Simulation summary

We ran r2SCAN, initial state alone on CoCuSn2Zr2 (P3m1) (element: Zr) and found that its mean initial-state EB(Zr 3d5/2) is 179.48 eV and its largest initial-state Zr 3d5/2 core-level shift between any two sites is 0.43 eV.